cubic Sn₂Sr₆ON (Fm3̄m) by r²SCAN+rVV10 -> electron occupation of the 5s subshell per tin atom 1.7, barycentre of the filled part of the Sn 5s band referenced to the Fermi energy -6.15 eV, electron occupation of the 5p subshell per tin atom 4.2, barycentre of the filled part of the Sn 5p band referenced to the Fermi energy -0.65 eV, electron occupation of the 2p subshell per oxygen atom 5.4, barycentre of the filled part of the O 2p band referenced to the Fermi energy -3.20 eV
monoclinic Bi₃ScBa₃ (0 0 1) (P2₁/c), top layer Ba, then Bi by r²SCAN+rVV10 -> out-of-plane displacement of outer barium atoms (positive away from the slab centre) -0.12 Å
tetragonal PtNi₂Mn (2 1 2) (P4/mmm) by r2SCAN -> vacuum work function 4.5 eV
Hf-terminated HfB₂(0001) with a Rh(111) overlayer by r²SCAN+rVV10 (remark: this method failed its lab check) -> work of separation (WoS) 6.16 J m⁻², metal–substrate work of adhesion Wa (not exceeding 2σ_metal) 5.34 J m⁻², Young–Dupré contact angle 0 °
tetragonal Fe₅YB₂ (1 1 2) (P4/mmm), slab: large by RPBE -> adsorption energy of atomic oxygen at the GGA-RPBE level -2.551 eV
Cu2HgGeTeS3 (Cm), electrons by HSE06 with spin–orbit coupling -> Seebeck coefficient (1e+18 cm⁻³ doping, 900 K) -408 μV K⁻¹, Seebeck coefficient (1e+19 cm⁻³ doping, 900 K) -250 μV K⁻¹, Seebeck coefficient (1e+20 cm⁻³ doping, 900 K) -123 μV K⁻¹
orthorhombic Sn₂In₃ (Immm) by r2SCAN -> average partial charge on indium by Bader partitioning 0.07 e, average partial charge on tin by Bader partitioning -0.11 e
triclinic K₂Mn(SO₄)₂·2H₂O (0 1 0) (P1̄), top layer H, then O by r²SCAN+U -> out-of-plane displacement of outer hydrogen atoms (positive away from the slab centre) -0.41 Å
cubic Co₂ZnSe₄ (Fd3̄m) by HSE06 with spin–orbit coupling -> ratio of electrical conductivity to relaxation time at 600 K without doping 0.0021 ×10¹⁸ per Ω m s, ratio of electrical conductivity to relaxation time at 900 K without doping 0.071 ×10¹⁸ per Ω m s
rhombohedral LuTlSe₂ (R3̄m) by r²SCAN+rVV10 -> shear modulus 28.7 GPa, Young's modulus 71.9 GPa, ν 0.25, calculated density 8.14 g/cc, bulk modulus under hydrostatic loading 48.2 GPa, universal anisotropy 0.75
LaAlO₃(101̄1) [R3̄c]/GaGeTe(0001) [R3̄m], coincidence cell 2 by r²SCAN+rVV10 with HSE06 band edges -> ΔEv (LaAlO₃ relative to GaGeTe) -2.40 eV, ΔEc (LaAlO₃ relative to GaGeTe) 2.04 eV
Rh4Sb3As (Pm) by r2SCAN -> unscreened Drude ħω_p 3.12 eV, minimum unscreened plasma energy over polarizations 2.80 eV, lowest-energy plasmon 19.55 eV, absorptance averaged over the solar spectrum in the opaque limit 49 %, T_lum (film thickness 10 nm) 24 %, width of the hyperbolic frequency range 0.00 eV